Calculated properties

monoclinic strontium potassium thallium oxide Sr2KTl3O4 (Cm, No. 8) by r2SCAN+D3(BJ) → mean electronic relative permittivity 5.360, long-wavelength refractive index (mean over directions) 2.315
N-phase NaNbO3 by PBEsol → mean electronic relative permittivity 5.372, long-wavelength refractive index (mean over directions) 2.318, birefringence (extraordinary less ordinary index) -0.070
orthorhombic strontium zirconium lead oxide Sr2ZrPbO6 (Pmna, No. 53) by PBEsol (remark: doubtful) → mean electronic relative permittivity 5.308, long-wavelength refractive index (mean over directions) 2.304
orthorhombic rubidium indium phosphide Rb3InP2 (Ibam, No. 72), at the lattice parameters of K3InP2 by r2SCAN (remark: doubtful) → mean electronic relative permittivity 5.780, long-wavelength refractive index (mean over directions) 2.404
hexagonal ordered LaCl1.5I1.5 (P-6, No. 174) by LDA → mean electronic relative permittivity 5.116, long-wavelength refractive index (mean over directions) 2.262, birefringence (extraordinary less ordinary index) 0.056
trigonal lead mercury sulfide PbHgS2 (P3m1, No. 156) by PBEsol (remark: doubtful) → mean electronic relative permittivity 9.347, long-wavelength refractive index (mean over directions) 3.057
hexagonal cesium scandium telluride CsScTe2 (P63/mmc, No. 194) by AK13 → mean electronic relative permittivity 6.155, long-wavelength refractive index (mean over directions) 2.481
MgCu2SiSSe3 (Cm) by PBEsol (remark: doubtful) → mean electronic relative permittivity 8.173, long-wavelength refractive index (mean over directions) 2.859
trigonal gallium aluminum nitride Ga5AlN6 (P3m1, No. 156) by SG4 → mean electronic relative permittivity 5.722, long-wavelength refractive index (mean over directions) 2.392, birefringence (extraordinary less ordinary index) -0.007
tetragonal ordered Cd0.8Zn0.2Se0.2Te0.8 (I-4m2, No. 119) by PBEsol (remark: doubtful) → mean electronic relative permittivity 9.027, long-wavelength refractive index (mean over directions) 3.005
tetragonal potassium cadmium gallium selenide KCd2GaSe4 (I-4, No. 82) by PBEsol (remark: doubtful) → mean electronic relative permittivity 6.923, long-wavelength refractive index (mean over directions) 2.631
Sc2CuAgSe4 (Cm), at 3 GPa by PBEsol (remark: doubtful) → mean electronic relative permittivity 12.51, long-wavelength refractive index (mean over directions) 3.537
PbMgSSe (P-4m2) by PBEsol (remark: doubtful) → mean electronic relative permittivity 6.540, long-wavelength refractive index (mean over directions) 2.557
triclinic ordered BaSrTiTe1.5Se2.5 (P1, No. 1) by PBEsol → mean electronic relative permittivity 7.112, long-wavelength refractive index (mean over directions) 2.667
orthorhombic lithium thallium iodide LiTlI2 (Cmcm, No. 63) by r2SCAN → mean electronic relative permittivity 4.254, long-wavelength refractive index (mean over directions) 2.062
monoclinic rubidium potassium silver arsenide RbKAgAs (P21/m, No. 11) by PBEsol (remark: doubtful) → mean electronic relative permittivity 7.021, long-wavelength refractive index (mean over directions) 2.650
SrZnSeO5 (C2/c) by PBEsol (remark: doubtful) → mean electronic relative permittivity 4.746, long-wavelength refractive index (mean over directions) 2.179
MgGa2SnO6 (P-3m1) by SOGGA11 (remark: doubtful) → mean electronic relative permittivity 3.679, long-wavelength refractive index (mean over directions) 1.918
monoclinic Sr5MgSe4S2 (C2/m, No. 12) by r2SCAN+D4 → mean electronic relative permittivity 4.743, long-wavelength refractive index (mean over directions) 2.178
orthorhombic LaHfNO2 (I212121, No. 24) by r2SCAN+D3(BJ) → mean electronic relative permittivity 5.821, long-wavelength refractive index (mean over directions) 2.413
tetragonal ordered CaSn0.5Ge0.5As2 (I-4, No. 82) by PBEsol (remark: doubtful) → mean electronic relative permittivity 12.61, long-wavelength refractive index (mean over directions) 3.551
trigonal lithium tin nitride Li2SnN2 (P-3m1, No. 164) by PBEsol → mean electronic relative permittivity 6.277, long-wavelength refractive index (mean over directions) 2.506, birefringence (extraordinary less ordinary index) -0.301
trigonal tin carbide SnC (P3m1, No. 156), (0001) plane strained biaxially by +2.4%, remaining dimensions unchanged by r2SCAN+D3(BJ)-ATM (remark: doubtful) → mean electronic relative permittivity 10.18, long-wavelength refractive index (mean over directions) 3.191
monoclinic ordered LiTlS0.5Te1.5 (C2, No. 5) by PBEsol (remark: doubtful) → mean electronic relative permittivity 10.25, long-wavelength refractive index (mean over directions) 3.202
orthorhombic barium lead selenide BaPb3Se4 (Cmmm, No. 65) by r2SCAN (remark: doubtful) → mean electronic relative permittivity 11.54, long-wavelength refractive index (mean over directions) 3.397
orthorhombic ordered Rb0.5Na0.5Mg0.25Zn0.75P (Fmm2, No. 42) by PBEsol (remark: doubtful) → mean electronic relative permittivity 8.408, long-wavelength refractive index (mean over directions) 2.900
La4Se3O4 (Amm2), -0.8% biaxial strain in the (010) plane by r2SCAN (remark: doubtful: the k-mesh, or the interpolation on it, may be too coarse) → mean electronic relative permittivity 7.939
rhombohedral Ba2La4SO7 (R3m, No. 160) by PBEsol → mean electronic relative permittivity 4.344, long-wavelength refractive index (mean over directions) 2.084, birefringence (extraordinary less ordinary index) 0.041
tetragonal Na2CdGeS4 (I-42m, No. 121) by r2SCAN → mean electronic relative permittivity 4.901, long-wavelength refractive index (mean over directions) 2.214, birefringence (extraordinary less ordinary index) 0.275
rhombohedral RbIF6 (R-3, No. 148) by PBEsol+D3(BJ) → mean electronic relative permittivity 2.421, long-wavelength refractive index (mean over directions) 1.556, birefringence (extraordinary less ordinary index) 0.029
body-centered tetragonal ZnO by SOGGA (remark: doubtful) → mean electronic relative permittivity 5.589, long-wavelength refractive index (mean over directions) 2.364; vs experiment: ZnO (P63mc): electronic permittivity = 3.72; ZnO (zincite, P63mc): refractive index = 2.008 (at 589 nm)
tetragonal Ba2AgCuTe2F2 (P-4m2, No. 115), at a pressure of 4 GPa by PBEsol (remark: doubtful) → mean electronic relative permittivity 7.047, long-wavelength refractive index (mean over directions) 2.655